PBE+D3(BJ) run on WPF (P-6m2) finished: unit cell volume (Z = 2) = 88.41 Å³, volume per atom = 14.74 Å³